Calculated properties

V(AsO3)(O2) [Cc, no. 9] was studied in DFT-r2SCAN, where its volume of the conventional unit cell (Z = 4) equals 442.1 Å³.

Within DFT-r2SCAN, Mg2Y3Sn [P-3m1, no. 164] is found to have a unit-cell volume (6 atoms) of 160.3 Å³.

Within DFT-PBEsol, GeSn2N4 [Pm, no. 6] is found to have a cell volume of 207.9 Å³ and a number of atoms in the cell of 14.

AgPd2Pt5 [Amm2, no. 38] was studied in DFT-r2SCAN, where its unit-cell volume equals 247.0 Å³ and its number of formula units Z equals 2.

Within HSEsol, In8SeS3 [Cm, no. 8] is found to have a unit cell volume of 581.9 Å³, a number of atoms in the cell of 24 and a volume per atom of 24.24 Å³.

LaTeF [C2/m, no. 12] was studied in CAM-B3LYP+SOC, where its unit-cell volume equals 351.7 Å³ and its number of atoms in the cell equals 12.

Within DFT-PBE, wurtzite InN is found to have a unit-cell volume (4 atoms) of 64.37 Å³.

Within SevenNet-l3i5 (machine-learned potential), Mg6La4LiAg [Fmm2] is found to have a volume of the unit cell (48 atoms) of 1327 Å³.

PbGeSiN4 [Imma, no. 74] was studied in PET-OMat-S (machine-learned potential), where its volume of the conventional unit cell equals 318.9 Å³ and its number of atoms in the cell equals 28.

NiCu6 [P-1, no. 2] was studied in DFT-HSE06, where its unit-cell volume equals 81.97 Å³, its number of atoms in the cell equals 7 and its volume per atom equals 11.71 Å³.

Within DFT-PBEsol, Bi5SbWO12 [P1, no. 1] is found to have a unit cell volume of 285.8 Å³ and a number of atoms in the cell of 19.

Ta2TiC3 [P-3m1, no. 164] was studied in PET-MAD-S 1.6 (machine-learned potential), where its volume of the conventional unit cell equals 64.80 Å³, its number of formula units Z equals 1 and its volume per atom equals 10.80 Å³.